{"compound": "NiFe", "space_group": "R-3m", "method": "DFT (PBE)", "magnetic moment per formula unit [μB]": 3.16}
{"compound": "trigonal IrPtSi3", "space_group": "P-3m1, trigonal", "method": "DFT (r2SCAN)", "magnetic moment [μB per formula unit]": 0.00}
{"compound": "elpasolite Rb2NaCoF6", "method": "PBE+U", "remark": "other calculations of this phase find no net moment", "net magnetic moment [μB per formula unit]": 4.0}
{"compound": "Cs3RbCo2O5", "space_group": "C2/c", "method": "DFT (r2SCAN)", "magnetic moment per formula unit [μB]": 0.00}
{"compound": "tetragonal Y2Be2GeO7", "space_group": "P-421m, tetragonal", "method": "DFT (r2SCAN)", "total magnetic moment per formula unit [μB]": 0.00}
{"compound": "monoclinic Gd2O3", "space_group": "C2/m", "method": "DFT (r2SCAN)", "remark": "the magnetic order is undecided", "total spin moment [μB per formula unit]": 0.00}
{"compound": "Ti2Ni3As4", "space_group": "C2/m", "method": "r²SCAN+rVV10", "total magnetic moment per formula unit [μB]": 0.00}
{"compound": "Np2AmO6", "space_group": "P-3m1", "method": "DFT (r2SCAN)", "net moment [μB/formula unit]": 11.00}